Simulation summary

When K2AlGaSe4 (space group P1) is calculated with PBEsol+D3(BJ) (remark: doubtful: it includes the strain energy of another functional's geometry), the energy relative to the C2 order with 100% unlike pairs is -1.172 meV/atom.